DFT results

Within DFT (r2SCAN), Mg3CdIr4Rh4Al4 [P-43m] is found to have a cell volume of 226.3 Å³ and a number of atoms in the cell of 16.